1. kesterite Cu2BeSnS4: r2SCAN+rVV10 unit-cell volume 290.6 Å³, number of atoms in the cell 16, volume per atom 18.16 Å³
2. Ga2BiCl [P-6m2]: rev-vdW-DF2 cell volume V 234.9 Å³, number of atoms in the cell 8
3. barium strontium niobium oxide (Ba2SrNb3O9) [P-3m1, #164]: MACE-MPA-0 (machine-learned potential) unit cell volume (15 atoms) 210.8 Å³
4. alpha-tantalum hemicarbide: DFT (PBEsol) unit cell volume 40.83 Å³, number of formula units Z 1
5. intermetallic LuRh2Sn [Fm-3m, #225]: r2SCAN meta-GGA unit cell volume (Z = 4) 279.8 Å³
6. Ag3InI6 [C2]: r2SCAN+rVV10 unit cell volume 749.2 Å³, number of formula units Z 2, volume per atom 37.46 Å³
7. C54 titanium disilicide: SevenNet-l3i5 (machine-learned potential) cell volume V (Z = 8) 340.1 Å³, volume per atom 14.17 Å³
8. intermetallic Nb5W3 [R32, #155]: MS-B86bl cell volume (hexagonal axes) 417.3 Å³, number of formula units Z 3, volume per atom 17.39 Å³
9. antifluorite dimagnesium carbide: DFT (PBEsol) cell volume V (Z = 4) 159.5 Å³, volume per atom 13.29 Å³
10. intermetallic ErAuIn [P-62m, #189]: r2SCAN meta-GGA unit-cell volume (Z = 3) 199.5 Å³
11. BaSrRh2Ge2 [P4mm]: r2SCAN+rVV10 unit cell volume 159.3 Å³, number of atoms in the cell 6
12. scandium cadmium oxide (Sc2CdO4) [R3m, #160]: r2SCAN meta-GGA volume of the conventional unit cell (hexagonal axes) 279.1 Å³, number of formula units Z 3
13. Ag2CuAsSe4 [I-4, #82]: HSE06+D3 unit cell volume (Z = 2) 373.3 Å³
14. intermetallic ThAu4Pb [F-43m, #216]: r2SCAN meta-GGA cell volume V (Z = 4) 520.3 Å³
15. Au [Fm-3m]: MACE-MPA-0 (machine-learned potential) volume of the unit cell (4 atoms) 72.33 Å³
16. cesium gadolinium zinc oxide (CsGdZnO3) [Cmcm, #63]: r2SCAN meta-GGA unit cell volume 445.7 Å³, number of atoms in the cell 24
17. Sn2TeS3 [C2, #5]: DFT (PBEsol) unit cell volume 362.7 Å³, number of formula units Z 2
18. akimotoite (MgSiO3) [R-3]: SOGGA unit cell volume (hexagonal axes) 264.1 Å³, number of formula units Z 6
19. CsSnBr3 [R-3c]: r2SCAN+D3(BJ)-ATM unit cell volume (hexagonal axes) 1160 Å³, number of formula units Z 6, volume per atom 38.67 Å³
20. SrYF5 [C2/c]: r2SCAN meta-GGA volume of the conventional unit cell (Z = 4) 380.5 Å³, volume per atom 13.59 Å³
21. SrCo2C2 [I4/mmm]: r2SCAN meta-GGA conventional cell volume (10 atoms) 122.5 Å³, volume per atom 12.25 Å³
22. Cu2ZnSnTe2S2 [C2]: r2SCAN+rVV10 conventional cell volume 376.8 Å³, number of formula units Z 2
23. iridium nickel germanide (IrNiGe4) [P4/mmm, #123]: DFT (PBEsol) cell volume V 96.66 Å³, number of atoms in the cell 6, volume per atom 16.11 Å³
24. lead ruthenium oxide (PbRuO3) [P21/m, #11]: DFT-LDA volume of the conventional unit cell (10 atoms) 124.8 Å³
25. La12Ag2AuZn6Al3 [C2/m, #12]: DFT (PBEsol) conventional cell volume 1237 Å³, number of formula units Z 2
26. Al3GaN3P [Cm, #8]: r2SCAN+D3(BJ)-ATM unit cell volume (16 atoms) 203.0 Å³, volume per atom 12.69 Å³
27. scandium zirconium nitride (ScZrN) [P-6m2, #187]: r2SCAN meta-GGA volume of the conventional unit cell 95.52 Å³, number of formula units Z 2
28. TaW7 [C2/m]: GFN1-xTB (tight binding) unit cell volume 265.7 Å³, number of formula units Z 2
29. intermetallic ScAuGa [P-6m2, #187]: r2SCAN meta-GGA volume of the conventional unit cell (3 atoms) 55.01 Å³
30. intermetallic Sc2NiIn2Sn4 [Cmmm, #65]: r2SCAN+rVV10 cell volume 393.5 Å³, number of atoms in the cell 18
31. MgAsSe3 [R-3, #148]: rVV10 unit cell volume (hexagonal axes) 766.5 Å³, number of atoms in the cell 30, volume per atom 25.55 Å³
32. intermetallic Cr4Ni [Fmmm, #69]: CHGNet 0.3.0 (machine-learned potential) unit-cell volume 229.9 Å³, number of atoms in the cell 20